DFT results

hcp Ru (P63/mmc), (10-11) surface
functional: r²SCAN
vacuum work function: 4.95 eV
experimental value: Ru (hcp, P63/mmc): work function = 4.71 eV (298 K)